DFT results

tetragonal YAgGa2Al in I-4m2 / PBEsol+U / density of states within about 0.2 eV of the Fermi level 0.209 states/eV per atom
VPd2 in Cmcm, double counting: fixed, bands: pbesol, kelvin: 600 / PBEsol+DMFT at 600 K with a fixed double counting, paramagnetic / paramagnet's gap by DMFT 0.0 eV / mass enhancement by DMFT 1.60 / electronic heat capacity coefficient γ by DMFT, per formula unit 9.1 mJ/(mol K²) / paramagnet's largest lasting local moment along one axis by DMFT 0.80 μB / largest instantaneous local moment along one axis by DMFT 2.17 μB
monoclinic FeRh3Ir4 in C2/m / DFT-r2SCAN / nearest neighbours (Fe–Ir) 2.65 Å / nearest neighbours (Rh–Ir) 2.67 Å
NiIr2InB in P4/mmm / DFT-r2SCAN (remark: metallic, and in good metals electrons carry most of the heat) / bulk over shear modulus 2.83 / longitudinal sound speed 4.90 km/s / transverse sound speed 2.40 km/s / mean sound speed 2.70 km/s / Debye temperature 338 K / minimum lattice thermal conductivity 0.96 W/(m K)
hexagonal ZrRuAl in P-62m / WC / density of states within about 0.2 eV of the Fermi level 0.750 states/eV per atom
Sr3AlO4F in I4/mcm / DFT-r2SCAN / lowest optical phonon at the zone centre (negative if imaginary) 74.57 cm⁻¹ / mean electronic relative permittivity 3.193 / long-wavelength refractive index (mean over directions) 1.787 / birefringence (extraordinary less ordinary index) -0.007
monoclinic C6H16CdN2O11 in C2/c / r2SCAN+rVV10 / bulk over shear modulus 2.11 / longitudinal sound speed 4.00 km/s / transverse sound speed 2.16 km/s / mean sound speed 2.41 km/s / Debye temperature 350 K / minimum lattice thermal conductivity 1.1 W/(m K)
Sn3SiO8 in Immm / DFT-PBEsol / mean electron effective mass 0.22 m_e
monoclinic In2Ga7Te9 in C2/m, Cd_In center / the study of a defect (r2SCAN+rVV10, against HSE06's band edges) / defect's formation energy in mid-gap, under the growth that favours it 0.42 eV
monoclinic Ti3S5Se in Cm, at the lattice parameters of Ge3S5Se / r2SCAN+rVV10 (remark: without LO-TO splitting) / highest zone-center phonon frequency 370 cm-1
hexagonal Cs2CrCl6 in P6_3mc / r2SCAN+U+rVV10 / other spins edge below the valence band top 0.00 eV / other spins edge above the conduction band bottom 1.94 eV
Ag2MnTeO6 in R3 / r2SCAN+U and HSE06 / strongest infrared line 463 cm-1 / strongest infrared line's intensity 2297 km/mol / total infrared intensity 6380 km/mol / highest polar longitudinal frequency 681 cm-1
orthorhombic Sr3Rh in Cmcm / r2SCAN+rVV10 / mean Bader charge (Sr) 0.87 e / mean Bader charge (Rh) -2.61 e
triclinic Nb7B6S in P-1, near configuration / r2SCAN+SOC (remark: doubtful: it includes the strain energy of another functional's geometry) / interaction energy of the pair (negative for attraction) 0.049 eV
tetragonal Zr2Ni2Pd2InAl in P-4m2 / DFT-r2SCAN / absorption of a small sphere in water (400 to 700 nm) 15 μm²/μm³ / absorption of a small sphere in water (700 to 1350 nm) 8.9 μm²/μm³
monoclinic tin(IV) sulfite in P2_1/c / DFT-r2SCAN / energy above hull 53 meV/atom / cohesive energy 4.25 eV/atom / density 3.59 g/cm³ / formation energy with spin-orbit coupling -1.333 eV/atom